DFT results

SevenNet-0 (machine-learned potential) run on Ga7PSb6 (I-4m2, No. 119) finished: unit cell volume (Z = 2) = 798.1 Å³
DFT-r2SCAN run on AlCuF6 (P3, No. 143) finished: unit cell volume (24 atoms) = 259.5 Å³
DFT (LDA) run on sulphur (I4/mmm, No. 139) finished: unit cell volume (4 atoms) = 79.87 Å³
r²SCAN+U run on FeCuBi2O6 (P21/c, No. 14) finished: unit cell volume = 234.4 Å³, number of atoms in the cell = 20
MACE-MPA-0 (machine-learned potential) run on CeSF (P4/nmm) finished: unit cell volume (Z = 2) = 109.6 Å³
DFT-r2SCAN run on Mg2I2O9 (Cm, No. 8) finished: unit cell volume (Z = 2) = 321.1 Å³
DFT (LDA) run on MoSSe (P-3m1, No. 164) finished: unit cell volume = 108.5 Å³, number of formula units Z = 2
r²SCAN+rVV10 run on In4La (Imma, No. 74) finished: unit cell volume = 524.4 Å³, number of formula units Z = 4
DFT-PBEsol run on GaAlIn2S4 (P1, No. 1) finished: unit cell volume = 184.6 Å³, number of formula units Z = 1
DFT-r2SCAN run on In4Ga8AsPSb10 (Cm, No. 8) finished: unit cell volume = 1425 Å³, number of formula units Z = 2, volume per atom = 29.68 Å³
r²SCAN+rVV10 run on C15H12Cl2N2 (P-1) finished: unit cell volume = 631.8 Å³, number of formula units Z = 2, volume per atom = 10.19 Å³
DFT-r2SCAN run on LuScO3 (P63cm) finished: unit cell volume = 387.3 Å³, number of atoms in the cell = 30
DFT-r2SCAN run on CuPt5Ag2 (I4/mmm, No. 139) finished: unit cell volume (Z = 2) = 244.5 Å³
SevenNet-l3i5 (machine-learned potential) run on TiPd2NiGe2 (P-4m2) finished: unit cell volume (Z = 1) = 89.13 Å³
PET-OMat-S (machine-learned potential) run on ZrMg2N2 (P-3m1, No. 164) finished: unit cell volume = 69.33 Å³, number of formula units Z = 1, volume per atom = 13.87 Å³
DFT-r2SCAN run on Al2Ga2PtIr3Zr4 (Imm2, No. 44) finished: unit cell volume = 416.1 Å³, number of formula units Z = 2, volume per atom = 17.34 Å³
r²SCAN+D3(BJ) run on LaFAt2 (R3m, No. 160) finished: unit cell volume (hexagonal axes, Z = 3) = 394.5 Å³
r²SCAN+rVV10 run on WLiO2N (Cc, No. 9) finished: unit cell volume = 209.8 Å³, number of formula units Z = 4
DFT-HSE06 run on Cu2NiRh (Pmm2, No. 25) (remark: doubtful) finished: unit cell volume (4 atoms) = 49.81 Å³
DFT-r2SCAN run on Nb2Ti2SiC3 (P63/mmc, No. 194) finished: unit cell volume (16 atoms) = 190.7 Å³
DFT-PBEsol run on LiZnAl2 (P4/mmm) finished: unit cell volume (4 atoms) = 60.80 Å³
DFT-r2SCAN run on Hf6CO2 (P-31m) finished: unit cell volume (9 atoms) = 140.0 Å³
DFT-r2SCAN run on NiCo3Ti4 (Amm2, No. 38) finished: unit cell volume (Z = 2) = 210.5 Å³
DFT-PBEsol run on Ir5Ge (C2/m, No. 12) finished: unit cell volume = 169.6 Å³, number of atoms in the cell = 12